Calculated properties

Within r2SCAN+SOC, holes in chalcopyrite LiGaTe2 in I-42d is found to have a Seebeck coefficient at 900 K and a carrier concentration of 1e+18 cm⁻³ of 639 uV/K, a Seebeck coefficient at 900 K and a carrier concentration of 1e+19 cm⁻³ of 442 uV/K, a Seebeck coefficient at 900 K and a carrier concentration of 1e+20 cm⁻³ of 258 uV/K and a Seebeck coefficient at 900 K and a carrier concentration of 1e+21 cm⁻³ of 108 uV/K.
CuNi₄Sc in F4̄3m was studied in SevenNet-0 (machine-learned potential) (remark: without LO-TO splitting), where its highest optical phonon frequency at Γ equals 352 1/cm.
Within MS2, malayaite (SnCaSiO₅) is found to have a formation energy per atom of -2.57 eV atom⁻¹.
Within r²SCAN, MgRhPtIn in F-43m is found to have a DOS(EF) of 0.62 per eV per atom.
alpha-Hg₃K₂Ge₂S₈ was studied in r2SCAN+rVV10, where its Ge 4p electron count per atom (filled states) equals 2.2, its S 3p electron count per atom (filled states) equals 4.8 and its sulfur 3p band centre (filled states only, valence band top at zero) equals -2.41 eV.
α-Sn in Fd3̄m (+0.5% isotropic strain within the (110) plane) was studied in LAK, where its density of electronic states g(E) within roughly 0.2 eV on either side of the Fermi level equals 0.039 states/eV per atom, its total energy per atom referenced to zero strain equals 0.466 meV per atom and its mean biaxial stress (tension positive) equals 0.378 GPa.
Within LDA, a (100) slab of YGe in Pnma (11.8 Å thick film) (remark: doubtful: it includes the strain energy of another functional's geometry) is found to have an E_surf of 1.79 J/m².
Pu₂NaKBr₈ in P2/m was studied in r2SCAN+U, where its magnetic moment per atom equals 0.00 μ_B/atom.
The (100) surface of Ni2CuAl3 in P4/mmm (ending in 3 Al over Ni2Cu) was studied in r²SCAN, where its WF equals 4.07 eV.
Within HSE06, Ag₂MgGeTe₄ in I4̄2m is found to have a formation energy per atom of -0.37 eV atom⁻¹.
A (010) slab of Mo₅TaHTe₈ in P1̄ was studied in r²SCAN, where its E_surf equals 0.30 J/m².
Within r2SCAN+rVV10, C₁₉H₁₇NS in P1̄ is found to have an energy above hull (E_hull) of 174 meV per atom, a cohesive energy Ec of 5.10 eV atom⁻¹ and a density ρ of 1.36 g/cm³.